DFT results

When B2 C1 Sc1 (R-3m) is calculated with time-dependent LDA, the main peak of electron energy loss by TDDFT is 21.9 eV.

We ran time-dependent LDA on MoRhSi (Pnma) and found that its main peak of electron energy loss by TDDFT is 24.0 eV.